Within DFT-PBEsol, TiIrCoCu (Pmmm) is found to have a unit cell volume of 50.05 Å³, a number of formula units Z of 1 and a volume per atom of 12.51 Å³. Within DFT (r2SCAN), CaPtGa2O5 (Pnma) is found to have a unit cell volume (36 atoms) of 435.2 Å³. Within PET-MAD-S 1.6 (machine-learned potential), Cs₂PtH₃F₃ (Fmm2) is found to have a unit cell volume of 704.4 Å³, a number of formula units Z of 4 and a volume per atom of 19.57 Å³. Hg₂BiI (P3m1) was studied in SevenNet-0 (machine-learned potential), where its unit cell volume (Z = 1) equals 142.6 Å³ and its volume per atom equals 35.66 Å³. GaTi₃O₆ (Pmma) was studied in r²SCAN+U, where its unit cell volume (80 atoms) equals 976.8 Å³ and its volume per atom equals 12.21 Å³. Within Stillinger-Weber (force field), Hg3ZnS2Se2 (Cmm2) is found to have a unit cell volume of 403.5 Å³ and a number of formula units Z of 2. Cs₃CuO₃ (P1̄) was studied in DFT (r2SCAN), where its unit cell volume equals 318.9 Å³, its number of atoms in the cell equals 14 and its volume per atom equals 22.78 Å³. CaZn₂Ge₂ (P4/nmm) was studied in AM05, where its unit cell volume (10 atoms) equals 188.9 Å³. AgCuF₄ (P2₁) was studied in DFT (r2SCAN), where its unit cell volume equals 156.5 Å³ and its number of formula units Z equals 2. CoNiSi4 (P4/mmm) was studied in GFN1-xTB (tight binding), where its unit cell volume equals 84.97 Å³, its number of formula units Z equals 1 and its volume per atom equals 14.16 Å³. Ir₂₁B₆Sn₂ (Fm3̄m) was studied in DFT (r2SCAN), where its unit cell volume (Z = 4) equals 1519 Å³. Within r²SCAN+D3(BJ), 3R-MoSe₂ is found to have a unit cell volume (hexagonal axes, 9 atoms) of 184.1 Å³ and a volume per atom of 20.45 Å³. Within DFT-PBEsol, InGaAlP₃ (Imm2) is found to have a unit cell volume of 261.9 Å³, a number of atoms in the cell of 12 and a volume per atom of 21.83 Å³. Within DFT (r2SCAN), Zr₂Rh₄FeNi (Cmmm) is found to have a unit cell volume of 239.0 Å³ and a number of atoms in the cell of 16. Within r²SCAN+U, TlBiMn₂O₆ (R3) is found to have a unit cell volume (hexagonal axes, 30 atoms) of 360.3 Å³ and a volume per atom of 12.01 Å³. Sc₂Fe₃Al (P6₃/mmc) was studied in DFT-PBEsol, where its unit cell volume (12 atoms) equals 169.4 Å³ and its volume per atom equals 14.11 Å³. FePtPd3Cu3 (Pmm2) was studied in SevenNet-0 (machine-learned potential), where its unit cell volume equals 110.4 Å³ and its number of formula units Z equals 1. NaNbO₂ (P6₃/mmc) was studied in DFT-PBEsol, where its unit cell volume equals 86.56 Å³ and its number of formula units Z equals 2. Within MACE-MPA-0 (machine-learned potential), CaZnIn₄ (Cmcm) is found to have a unit cell volume of 609.0 Å³, a number of formula units Z of 4 and a volume per atom of 25.38 Å³. Within DFT (r2SCAN), La₂Pd₁₅Au₂ (R3̄m) is found to have a unit cell volume (hexagonal axes) of 990.1 Å³ and a number of formula units Z of 3. Within hybrid DFT (HSE06), Re₂CrMn₃ (R3̄m) is found to have a unit cell volume (hexagonal axes, 18 atoms) of 209.2 Å³. Within DFT (r2SCAN), ordered CoGa₀.₅Al₀.₅ (Fm3̄m) is found to have a unit cell volume of 184.0 Å³ and a number of atoms in the cell of 16. Within MACE-MPA-0 (machine-learned potential), Mg₂SnSiP₄ (I4̄) is found to have a unit cell volume of 370.7 Å³ and a number of formula units Z of 2. Ca₄TeSe₃ (R3̄m) was studied in DFT (LDA), where its unit cell volume (hexagonal axes) equals 618.4 Å³, its number of formula units Z equals 3 and its volume per atom equals 25.77 Å³. MgHg2Cd2S5 (Imm2) was studied in DFT-PBEsol, where its unit cell volume equals 490.0 Å³, its number of atoms in the cell equals 20 and its volume per atom equals 24.50 Å³. Hg₂ZnTe₃ (P3̄m1) was studied in DFT-PBEsol, where its unit cell volume equals 153.4 Å³ and its number of atoms in the cell equals 6. Within SevenNet-0 (machine-learned potential), Mn₂Co₅ (R3̄m) is found to have a unit cell volume (hexagonal axes, 21 atoms) of 226.8 Å³. Within DFT (LDA), MgZnO₂ (R3m) is found to have a unit cell volume (hexagonal axes) of 138.7 Å³ and a number of formula units Z of 3. Hf3NbO8 (Amm2) was studied in PET-OMat-S (machine-learned potential), where its unit cell volume (Z = 2) equals 267.7 Å³. Within MACE-MPA-0 (machine-learned potential), In₃AlP₂As₂ (Cmm2) is found to have a unit cell volume of 421.9 Å³ and a number of formula units Z of 2. Within rigid-ion Morse (force field), ordered Ba₀.₅Ca₀.₅O (P6̄m2) is found to have a unit cell volume (4 atoms) of 67.52 Å³. ordered NaSi₀.₇₅Ge₀.₂₅ (Pmm2) was studied in DFT (r2SCAN), where its unit cell volume equals 190.1 Å³ and its number of atoms in the cell equals 8.